Simulation summary

At the r2SCAN level, Ti3WRh2 (P4/mmm) shows an imaginary part of the interband dielectric function at 0.5 eV of 59, an imaginary part of the interband dielectric function at 0.75 eV of 60, an imaginary part of the interband dielectric function at 1 eV of 45, an imaginary part of the interband dielectric function at 1.25 eV of 43, an imaginary part of the interband dielectric function at 1.5 eV of 40 and an imaginary part of the interband dielectric function at 2 eV of 24.
According to r2SCAN+U, Y3WO7 (Cmcm) has a width of the fully spin-polarized energy window below the VBM of 1.59 eV and an onset of opposite-spin states above the bottom of the conduction band of 0.44 eV.
According to r2SCAN+rVV10, I-42d CuAlTe2(110) on P-4m2 AlInAs2(112) [zincblende (110)], fit 2 has a work of separation of 1.28 J m-2, a smallest atom-to-atom distance between the two slabs of 2.34 angstrom and an interfacial dipole step Δ_dip of 0.05 eV.
According to r2SCAN, MgNi5Zn4 (P4/mmm) has an optical absorption per unit volume of a small spherical particle in water between 400 and 700 nm of 26 μm²/μm³ and an optical absorption per unit volume of a small spherical particle in water between 700 and 1350 nm of 5.1 μm²/μm³.